Simulation summary

Formula, Symmetry, Functional, Cs 5p orbital occupancy per atom, Cs 5p-band center vs. VBM (occupied states) [eV], K 3p orbital occupancy per atom, K 3p-band center vs. VBM (occupied states) [eV], Cl 3p orbital occupancy per atom, Cl 3p-band center vs. VBM (occupied states) [eV]
monoclinic CsKBe2Cl6, C2/c, r2SCAN+rVV10, 6.0, -5.72, 6.0, -11.09, 5.5, -1.27